DFT results

According to SevenNet-l3i5 (machine-learned potential), TiNiGe (Pnma) has a conventional cell volume of 168.1 Å³ and a number of atoms in the cell of 12.
According to PBEsol, SbAsTa2O8 (P1) has a unit-cell volume of 156.1 Å³, a number of formula units Z of 1 and a volume per atom of 13.01 Å³.